compound, space group, system, theory, formation energy [eV]
La2Pt3InGa4, P-4m2, "neutral Ga-on-La antisite defect (GaLa), 30-atom cell, from the pure elements", r2SCAN, 4.21
FeCoNiB3, Pm, "neutral Co-site vacancy (VCo) (site 1 of 2), 48-atom cell, from the pure elements", SevenNet-0 (machine-learned potential), 1.14